tetragonal AgHf2 (I4/mmm), (001) face, top layer half a plane of Ag, then Hf | r²SCAN | average surface stress (fxx + fyy)/2 (positive in tension) 2.0 N/m
orthorhombic B12MgSi2 (Pnma) | r²SCAN | average net Bader charge per Mg atom 1.69 e | average net Bader charge per Si atom 1.99 e | average net Bader charge per B atom -0.47 e
Sc4Cu4O4SSe3 (P4mm) | optB86b-vdW (remark: doubtful: it includes the strain energy of another functional's geometry) | heat of formation -1.96 eV/atom
AcTeF (P-6m2) | r²SCAN+rVV10 | conduction-band effective mass 0.32 mₑ
CaSc3Rh4 (R-3m), (10-11) surface, ending in half a plane of Ca over Rh | r²SCAN | specific surface energy 1.73 J m-2
monoclinic tantalum diarsenide (TaAs2) (C2/m), CB electrons | HSE06 with spin–orbit coupling | thermopower at 600 K for a doping level of 1e+18 cm⁻³ -28 μV/K | thermopower at 600 K for a doping level of 1e+19 cm⁻³ -35 μV/K | thermopower at 600 K for a doping level of 1e+20 cm⁻³ -83 μV/K | thermopower at 600 K for a doping level of 1e+21 cm⁻³ -49 μV/K
tetragonal CMn6V3 (I4/mmm) | r²SCAN | bulk elastic modulus 114 GPa
orthorhombic CuK2Se4V (Fddd), positive charge carriers (holes) | HSE06 with spin–orbit coupling | peak τ-scaled power factor σS²/τ at room temperature 11 ×10¹⁰ W/(m K² s) | peak τ-scaled power factor σS²/τ at 600 K 26 ×10¹⁰ W/(m K² s) | peak τ-scaled power factor σS²/τ at 900 K 39 ×10¹⁰ W/(m K² s)
Ti2Nb4Mo3 (P-3m1) | r²SCAN | EFG Vzz (Ti) -0.31 ×10²¹ V/m² | electric field gradient asymmetry η at the titanium nucleus 0.00 | magnitude of CQ(Ti) 1.84 MHz | frequency of the uppermost Ti NQR line 0.395 MHz
rhombohedral As8Pd3Rh (R-3) | GGA-PBEsol | density of states within about 0.4 eV of the Fermi energy 0.309 states/eV per atom
orthorhombic AgCaSi3Sr (Fmmm) | r²SCAN | absorptive part of the interband relative permittivity at 3 eV 14 | absorptive part of the interband relative permittivity at 5 eV 7.0
Sc2Ni2Te (P-6m2) | HSE06 | calculated E_gap 0.00 eV
Cu11V6O26 (P-1) | r²SCAN+U | magnetic moment per atom 0.00 μB/atom
Pd2CuAg (P4/mmm) | r²SCAN | bulk elastic modulus 153 GPa
rhombohedral As2Sn2Sr (R-3m), CB electrons | r²SCAN with spin–orbit coupling (remark: The undoped crystal's own electrons and holes change the coefficient by 10 μV/K or more up to 10¹⁹ per cm³ at 300 K, up to 10²⁰ at 600 K and up to 10²⁰ at 900 K, and the second set's often at heavier doping and lower temperature too. Those values hang on the gap, and on giving electrons and holes the same relaxation time. r2SCAN usually makes a gap too narrow. HSE06 gives these bands a gap of 0.03 eV) | thermopower at 600 K for a doping level of 1e+18 cm⁻³ -93 μV/K | thermopower at 600 K for a doping level of 1e+19 cm⁻³ -131 μV/K | thermopower at 600 K for a doping level of 1e+20 cm⁻³ -200 μV/K | thermopower at 600 K for a doping level of 1e+21 cm⁻³ -70 μV/K
tetragonal Cu8Rh (I4/mmm) | r²SCAN | distance between nearest copper atoms 2.50 Å | minimum Rh–Cu interatomic distance 2.56 Å